Calculated properties

r²SCAN run on Ba2Pd2Zn in C2/c finished: density of states at the Fermi level = 0.61 per eV per atom
r²SCAN run on LaRu2Ga5 in Immm finished: density of states at the Fermi level = 0.45 per eV per atom
r²SCAN run on Sr2MgRuO6 in C2/m finished: density of states at the Fermi level = 0.37 per eV per atom
r²SCAN run on LiZnGe in P-6m2 finished: density of states at the Fermi level = 0.16 per eV per atom